With DFT (r2SCAN), we obtain for the Ag-Al compound Ag6Al [I4/mmm] a unscreened plasma energy of free electrons of 7.37 eV, a least unscreened plasma energy over polarisations of 7.19 eV, a plasmonic quality −ε1/ε2 at 633 nm of 1.5, a sunlight absorbed by an opaque piece of 18 %, a daylight through a 10 nm film of 34 % and a width of hyperbolic range of 0.00 eV. Calculations on P on S's site in CuIn2PS2 [I-4m2] with DD-RSH-CAM (remark: further charges may be stable) yield a transition level above valence band (0/-1) of 0.95 eV and a transition level below conduction band (0/-1) of 0.40 eV. Calculations on TaNiSi [P-62m] with optB86b-vdW yield a calculated band gap of 0.00 eV. With r²SCAN+rVV10, we obtain for the potassium protactinium plutonium sulfide K4PaPu3S8 [R-3m] an electrons per atom (filled shells, Pu 5f) of 5.4, a band centre from the Fermi level (filled shells, Pu 5f) of -0.98 eV, an electrons per atom (filled shells, S 3p) of 4.7 and a band centre from the Fermi level (filled shells, S 3p) of -3.85 eV.